Computed values

Q: What does r²SCAN give for Sc2MgGa (space group Fm-3m)?
A: The electronic DOS in a window of about ±0.4 eV centered on the Fermi energy is 0.646 states/eV per atom.